Computed values

HSE06 hybrid DFT run on PdCrO4 in I41md finished: computed E_g = 0.7 eV